| compound | symmetry | case | functional | remark | result | observed |
|---|---|---|---|---|---|---|
| CoPtTe4 | P2/m, no. 10 | - | r2SCAN+rVV10 | - | formation energy from the elements -0.31 eV per atom | - |
| Fr2MnF5 | P4/mmm, no. 123 | - | r2SCAN+U | - | electron effective mass mn* (density of states) 8.5 m_e; 300 K effective density of conduction-band states NC 6.2e+20 cm⁻³; CB1–CB2 separation within the CBM spin channel 1.92 eV; hole mass 3.1 m_e; hole density-of-states effective mass 8.1 m_e; valence band effective density of states Nv at 300 K 5.8e+20 cm⁻³ | - |
| SrIr12B6 | R-3m, no. 166 | - | r²SCAN | - | D(EF) 0.68 per eV per atom | - |
| MgPtGa | P-62m, no. 189 | - | r²SCAN | - | density of states at the Fermi level with spin-orbit coupling 0.30 per eV per atom | - |
| AuS2O6F2 | P-1, no. 2 | - | r2SCAN+rVV10 | - | electron occupation of the 5d subshell per gold atom 9.2; mean energy of the filled gold 5d states measured from the valence band edge -2.61 eV; electron occupation of the 3p subshell per sulfur atom 1.3; mean energy of the filled sulfur 3p states measured from the valence band edge -7.40 eV; electron occupation of the 2p subshell per oxygen atom 4.8; mean energy of the filled oxygen 2p states measured from the valence band edge -4.13 eV | - |
| Sr6MgZr(BO3)6 | R-3, no. 148 | - | r²SCAN | - | bulk modulus 83 GPa | - |
| NiInSn | F-43m | - | r²SCAN | - | formation energy from the elements -0.20 eV per atom | - |
| Mg3BN3 | P4/mmm | (100) surface, ending in half a plane of Mg2N over MgBN2, from the bulk band edges | HSE06 | - | VBM depth below vacuum 3.28 eV | - |
| C14H10CdN6S2 | P-1, no. 2 | valence-band holes | r2SCAN + SOC | - | Seebeck coefficient at 900 K and a carrier concentration of 1e+18 cm⁻³ 757 μV/K; Seebeck coefficient at 900 K and a carrier concentration of 1e+19 cm⁻³ 559 μV/K; Seebeck coefficient at 900 K and a carrier concentration of 1e+20 cm⁻³ 362 μV/K; Seebeck coefficient at 900 K and a carrier concentration of 1e+21 cm⁻³ 175 μV/K | - |
| RaLaAgTe3 | Cmcm, no. 63 | - | r2SCAN+rVV10 | - | main component Vzz of the EFG tensor at Ag -1.89 ×10²¹ V/m²; Ag quadrupolar asymmetry parameter ηQ 0.51; main component Vzz of the EFG tensor at Ra -4.87 ×10²¹ V/m²; Ra quadrupolar asymmetry parameter ηQ 0.03; main component Vzz of the EFG tensor at La 2.20 ×10²¹ V/m²; La quadrupolar asymmetry parameter ηQ 0.52 | - |
| Ca3ZrSi2O9 | P21/c | N on O's site, site 4e at 0.38 0.61 0.73, in the growth that favours it most | r2SCAN with HSE06 band edges | - | ΔHf (EF = E_VBM + Eg/2) 1.23 eV | - |
| MgMnPtO6 | P-31c | - | r²SCAN | - | ρλ product along the least favorable axis 42.6 ×10⁻¹⁶ Ω m²; spin polarization of the current 100 % | - |
| Th2S2SeH2 | - | Bi_Se center in a sheet, substitution level 1/4 | rMS-RPBEl | - | total spin moment ms of the cell 1 Bohr magnetons; largest single-site spin moment (m_max) 0.283 Bohr magnetons | - |
| Yb2NpO6 | P42/mnm | - | r2SCAN+U | - | abs(m_spin) on Yb (SOC) 0.85 Bohr magnetons; abs(m_spin) on Np (SOC) 0.99 Bohr magnetons; net spin magnetic moment including spin–orbit interaction 0.87 μB per formula unit | - |
| Ba2AgAu2 | C2/m, no. 12 | - | r²SCAN | - | elastic constant C46 1.1 GPa | - |
| Na2VO(P2O7) | P21/c | (010) surface, ending in O over Na | r2SCAN+U | - | on-site magnetic moment μ of the outermost V atoms 0.74 Bohr magnetons | - |
| rhombohedral KNbO3 | R3m | - | r2SCAN shifted to the HSE06 gap | - | E_onset (direct absorption, α = 1/μm) 4.63 eV; theoretical optical absorption onset relative to Eg 0.95 eV; E_onset (direct absorption, α = 10/μm) 4.70 eV; direct absorption coefficient at 589 nm 0.00 per μm; η_max of an ideal 0.5 μm thick solar cell (direct transitions only) 0.0 % | - |
| TaSn2S6 | C2/m, no. 12 | two-dimensional (2D) nanosheet, 1L | r2SCAN+D3(BJ) | - | cleavage energy 0.31 J/m^2 | - |
| Mn5Ge3O12 | I41/a, no. 88 | - | r2SCAN+U | - | formation energy from the elements -1.98 eV per atom | - |
| Ni2Ge(BO3)2 | R-3, no. 148 | - | r2SCAN+U+rVV10 | - | E above hull 237 meV per atom; mass density 4.59 g/cm^3 | - |
| rock-salt BaTe | Fm-3m, no. 225 | - | r²SCAN | - | lattice parameter a 7.082 angstrom | a = 7 Å (cF8) |
| AgInSe2 | Pna21 | - | r2SCAN + SOC | The undoped crystal's own electrons and holes change the coefficient by 10 μV/K or more up to 10¹⁸ per cm³ at 600 K and up to 10¹⁹ at 900 K, and the second set's often at heavier doping and lower temperature too. Those values, of which some even have their sign reversed, hang on the gap, and on giving electrons and holes the same relaxation time. r2SCAN usually makes a gap too narrow. HSE06 gives these bands a gap of 0.99 eV | ratio of a-axis electrical conductivity to relaxation time at 300 K without doping 0.00012 ×10¹⁸ per Ω m s; ratio of a-axis electrical conductivity to relaxation time at 600 K without doping 0.036 ×10¹⁸ per Ω m s; ratio of a-axis electrical conductivity to relaxation time at 900 K without doping 0.30 ×10¹⁸ per Ω m s; b-axis electrical conductivity per relaxation time σ/τ of the undoped material at 300 K 9.9e-05 ×10¹⁸ per Ω m s; b-axis electrical conductivity per relaxation time σ/τ of the undoped material at 600 K 0.032 ×10¹⁸ per Ω m s; b-axis electrical conductivity per relaxation time σ/τ of the undoped material at 900 K 0.27 ×10¹⁸ per Ω m s | - |
| Sr4N2S | Cmcm, no. 63 | - | HSE06 + SOC | - | equilibrium electron-hole pair density of the undoped crystal at 900 K 2.3e+16 cm⁻³ | - |
| Ti2Rh5Ir | Pbam, no. 55 | - | r²SCAN | - | R(450 nm) 71 %; R(550 nm) 65 %; R(633 nm) 65 %; R(650 nm) 65 % | - |
| K4La3BiO8 | R-3m, no. 166 | - | r2SCAN shifted to the HSE06 gap + SOC | - | ordinary refractive index at 589 nm 2.09; n (E ∥ c, λ = 589 nm) 1.94 | - |
| hexagonal LaPO4 | - | at T = 600 K | r²SCAN | - | 3rd-order/2nd-order force ratio in percent for thermal displacements with classical statistics 19; four-phonon percentage of the total scattering rate of heat-carrying phonons 17; 100 × κC/(κP + κC) 17 | - |
| CaAl2SiO6 | P1, no. 1 | - | r²SCAN | - | electron effective mass mn* (density of states) 0.45 m_e; 300 K effective density of conduction-band states NC 7.7e+18 cm⁻³; energy separation between the two lowest conduction bands 1.39 eV; hole mass 16 m_e; hole density-of-states effective mass 13 m_e; valence band effective density of states Nv at 300 K 1.1e+21 cm⁻³ | - |
| SrMg3Ir | P4/nmm, no. 129 | - | r²SCAN | - | interband ε2 at 3 eV 12; interband ε2 at 5 eV 3.9 | - |
| Ti3TaCo2 | P4/mmm, no. 123 | - | r²SCAN | - | Drude plasma energy ħΩ_p 3.85 eV; root-mean-square Fermi velocity 3.36 ×10⁵ m/s; product of resistivity and mean free path 12.3 ×10⁻¹⁶ Ω m²; lowest plasma frequency ωp 2.71 eV; plasma frequency along the direction where it is highest 4.30 eV; resistivity–mean free path product along the best axis 9.94 ×10⁻¹⁶ Ω m² | - |
| CuAuGa2S4 | I-4, no. 82 | valence-band holes | HSE06 + SOC | - | Seebeck coefficient at 900 K and a carrier concentration of 1e+18 cm⁻³ 757 μV/K; Seebeck coefficient at 900 K and a carrier concentration of 1e+19 cm⁻³ 558 μV/K; Seebeck coefficient at 900 K and a carrier concentration of 1e+20 cm⁻³ 363 μV/K; Seebeck coefficient at 900 K and a carrier concentration of 1e+21 cm⁻³ 182 μV/K | - |
| CsLaFe4P4 | P4/mmm, no. 123 | - | r²SCAN | - | shortest Fe–P bond length 2.27 angstrom; shortest La–P bond length 3.17 angstrom; shortest Cs–P bond length 3.67 angstrom | - |
| MnNi5Ga6 | Immm | +2% biaxial strain in the (001) plane, other dimensions held | HSE06 | not the ground state; doubtful: it relaxed to a cell whose proportions differ from the given one's by over 8% | net spin moment 0.38 μB per atom | - |